{"compound": "K2AuAsS4", "space_group": "P21/m", "method": "r2SCAN+rVV10", "number of electrons in occupied 4p states per As atom": 2.8, "number of electrons in occupied 3p states per S atom": 4.7, "VBM-referenced center of mass of the occupied S 3p partial DOS [eV]": -2.35}
{"compound": "AuSnSb", "space_group": "F-43m", "method": "sX-LDA", "mean magnitude of the group velocity on the Fermi surface [10⁵ m/s]": 6.038}
{"compound": "As1 Si1 Zr4", "space_group": "P4/mcc", "method": "r2SCAN meta-GGA", "shear modulus [GPa]": 95.4, "E-modulus [GPa]": 231, "Poisson's coefficient ν": 0.21, "D_calc [g/cm3]": 6.61, "bulk modulus −V(∂P/∂V) [GPa]": 132, "A^U": 0.09}
{"compound": "Br1 Cl4 Ta1", "space_group": "P-1", "method": "r2SCAN+rVV10", "E above hull [meV/atom]": 2, "cohesion energy [eV atom⁻¹]": 4.04, "D_calc [g/cm3]": 4.11, "SOC-corrected formation energy [eV atom⁻¹]": -1.529}
{"compound": "CeAl2PuO6", "space_group": "C2", "method": "r2SCAN+U", "μ_0M_s [T]": 0.66}
{"compound": "Al2 Cu2 Ni1 Pd1 Zr2", "space_group": "P-4m2", "method": "r2SCAN meta-GGA", "Zr 4d contribution to N(EF) in states per eV per Zr atom": 0.65, "Ni 3d contribution to N(EF) in states per eV per Ni atom": 0.44, "Pd 4d contribution to N(EF) in states per eV per Pd atom": 0.16, "Cu 3d contribution to N(EF) in states per eV per Cu atom": 0.14, "Al 3p contribution to N(EF) in states per eV per Al atom": 0.27}
{"compound": "Ag2 Mg1 Sr1", "space_group": "P6_3/mmc", "method": "r2SCAN meta-GGA", "bulk resistivity times mean free path along the axis where the product is largest [×10⁻¹⁶ Ω m²]": 21.7}
{"compound": "W2CoRh", "space_group": "P4/mmm", "method": "r2SCAN meta-GGA", "principal EFG component Vzz at the W site [×10²¹ V/m²]": 8.20, "EFG asymmetry (W)": 0.00, "principal EFG component Vzz at the Co site [×10²¹ V/m²]": -3.52, "EFG asymmetry (Co)": 0.00, "magnitude of the Co quadrupole coupling constant [MHz]": 35.7, "highest nuclear quadrupole resonance frequency of cobalt [MHz]": 7.66}
{"compound": "Co1 P3", "space_group": "Im-3", "method": "HSE06+SOC", "me* [m₀]": 0.47}
{"compound": "SnGeSe2", "space_group": "Pmc21", "method": "TPSS", "remark": "doubtful: it includes the strain energy of another functional's geometry", "energy relative to the ordered P21/c structure [meV/atom]": -0.034}
{"compound": "Cu5 Hg1", "space_group": "P-62m", "method": "WC", "density of states within about 0.2 eV of the Fermi energy [states/eV per atom]": 0.287}
{"compound": "F1 O4 Sb3", "space_group": "Cc", "method": "r2SCAN meta-GGA", "number of electrons in occupied 2p states per F atom": 5.6, "VBM-referenced center of mass of the occupied F 2p partial DOS [eV]": -3.73}
{"compound": "Ag2 Ca1 S4 Sn1", "space_group": "I-42m", "method": "r2SCAN+rVV10 and r2SCAN", "wavenumber of the most intense Raman band [cm⁻¹]": 340, "area percentage of the strongest Raman peak": 49, "Raman efficiency (strongest line) [×10⁻⁹ per cm per sr]": 3800, "total Raman scattering efficiency S [×10⁻⁹ per cm per sr]": 7700, "average electronic permittivity εel": 5.69}
{"compound": "Ga4 Ge3 Sr2 Zn1", "space_group": "P-4m2", "method": "r2SCAN meta-GGA", "volume-normalized absorption cross section of a small nanosphere in water (400–700 nm) [μm²/μm³]": 12, "volume-normalized absorption cross section of a small nanosphere in water (700–1350 nm) [μm²/μm³]": 3.7}
{"compound": "Al2 Pd1 Pt1 Zr2", "space_group": "P-6m2", "method": "r2SCAN meta-GGA", "unscreened free-carrier plasma energy ħω_p [eV]": 5.17, "lowest of the three principal unscreened plasma energies [eV]": 3.44, "lowest plasmon excitation energy [eV]": 16.18, "LSPR quality factor −ε′/ε″ (λ = 633 nm)": 0.22, "fraction of incident sunlight absorbed by an opaque specimen [%]": 40, "T_vis of a 10 nm film [%]": 28}
{"compound": "Y6Au2Zn", "space_group": "Immm", "method": "r2SCAN meta-GGA", "number of electrons in occupied 4d states per Y atom": 2.1, "DOS-weighted average of E − EF over occupied Y 4d states [eV]": -1.42, "number of electrons in occupied 5d states per Au atom": 9.5, "DOS-weighted average of E − EF over occupied Au 5d states [eV]": -5.37, "number of electrons in occupied 3d states per Zn atom": 9.9, "DOS-weighted average of E − EF over occupied Zn 3d states [eV]": -6.92}